DFT results

* In3PSb2 [P3m1]: PBEsol (remark: metallic, and in good metals electrons carry most of the heat; the lattice part leaves out scattering by electrons, so may be too high) lowest q = 0 optical phonon frequency ν_opt (minus sign if imaginary) 29.66 cm-1, direction-averaged lattice contribution to the thermal conductivity at 300 K 8.434 W/mK, κph(300 K) perpendicular to the c axis 8.668 W/mK, c-axis phonon thermal conductivity κph at T = 300 K 7.966 W/mK, isotopically pure lattice thermal conductivity κ_pure at 300 K, averaged over x, y and z 8.472 W/mK